First-principles data

Zr2RhZn (P4/mmm) was studied in DFT (r2SCAN), where its real part of the dielectric constant at a wavelength of 633 nm equals -6.1 and its imaginary permittivity ε″ at 633 nm equals 21.

Tm on Tb's site in KTbS2 (R-3m) was studied in r2SCAN+rVV10 with HSE06 band edges, where its non-4f unpaired-electron count for net charge +1 equals 1 and its non-4f unpaired-electron count for net charge 0 equals 0.00.

VBiO$_{5}$ (C2/c, no. 15) (constrained to the VSbO$_{5}$ lattice) was studied in DFT (r2SCAN), where its frequency of the lowest Γ-point optical mode (negative values denote imaginary frequencies) equals 24.93 cm-1.

Gd at the Si position (Gd$_\text{Si}$) in amorphous O$_{66.67}$Si$_{33.33}$ (arithmetic mean over sites) was studied in hybrid DFT (HSE06) (remark: this method missed its lab check; a learned potential made the glass; HSE06 spreads holes too much in silica), where its vertical trap level above the valence band edge for q = 0 → -1 equals 3.97 eV, its E$_{CBM}$ − ε$_{vert}$(0→-1) equals 3.52 eV, its vertical trap level above the valence band edge for q = -1 → 0 equals 0.89 eV and its E$_{CBM}$ − ε$_{vert}$(-1→0) equals 6.60 eV.

Within r2SCAN+rVV10, C$_{28}$H$_{46}$Pb (P-1, no. 2) is found to have a formation energy relative to the convex hull of 84 meV/atom, an atomization energy per atom of 4.47 eV per atom, a crystal density of 1.56 g/cm³ and a heat of formation with spin-orbit effects included of -0.111 eV per atom.

Within hybrid DFT (HSE06), TiVO$_{3}$ (R3c, no. 161) is found to have a maximum absolute local magnetic moment on V (atomic-sphere integration) of 1.99 Bohr magnetons.

Within r2SCAN+U, Ca16V15MoO48 (P-1) is found to have an E$_{f}$ of -2.9 eV per atom.

The random-alloy phase of HgSe$_{1-x}$Te$_{x}$ (x = 0.5) (P3$_{2}$21, no. 154) was studied in r2SCAN+rVV10, where its E$_{f}$ equals -0.2 eV per atom.

Sc$_{4}$Bi$_{2}$O (I4/mmm, no. 139) was studied in DFT (r2SCAN), where its total DOS at the Fermi energy calculated with SOC equals 0.52 per eV per atom.

Sr$_{2}$AgGa$_{3}$Al$_{4}$ (P-4m2, no. 115) was studied in DFT (r2SCAN), where its EFG tensor eigenvalue V$_{zz}$ for Sr equals -1.97 ×10²¹ V/m², its strontium electric field gradient (EFG) asymmetry parameter equals 0.74, its unsigned quadrupole coupling constant (QCC) of Sr equals 14.6 MHz, its max. NQR freq. (Sr) equals 2.31 MHz, its EFG tensor eigenvalue V$_{zz}$ for Ag equals -6.60 ×10²¹ V/m² and its silver electric field gradient (EFG) asymmetry parameter equals 0.00.

K3In2I5 (C2/m) was studied in r2SCAN+rVV10, where its energy offset between the first and second valence bands equals 0.69 eV.

CSi7 (P-4m2) was studied in TPSS, where its electronic DOS in a window of about ±0.2 eV centered on the Fermi energy equals 0.038 states/eV per atom.

Within DFT (PBEsol), Lu$_{2}$BiSbO$_{6}$ (R3, no. 146) (under biaxial strain of +1% in the (0001) plane, other dimensions fixed) is found to have a frequency of the lowest Γ-point optical mode (negative values denote imaginary frequencies) of 64.47 cm-1, a one-third of the trace of the high-frequency dielectric tensor of 4.939, a directionally averaged long-wavelength refractive index of 2.222 and an extraordinary minus ordinary refractive index of -0.059.

Within DFT (r2SCAN), HfTaMnRu (P4mm, no. 99) is found to have an unscreened Drude plasma energy of 3.60 eV, a lowest principal unscreened plasma frequency of 3.21 eV, a first (lowest) plasmon energy of 15.81 eV, a total solar absorptance of an opaque surface of 46 %, a visible light transmission (VLT) through a 10 nm film of 15 % and a hyperbolic bandwidth of 0.00 eV.

Ca$_{2}$Ni$_{3}$GaAs$_{4}$ (P-4m2, no. 115) was studied in DFT (r2SCAN), where its resistivity–mean free path product along the worst axis equals 42.8 ×10⁻¹⁶ Ω m².

a CsDySb$_{2}$Te$_{5}$(100) slab (Pnma, no. 62) was studied in DFT (r2SCAN), where its surface energy per unit area equals 0.3 J/m².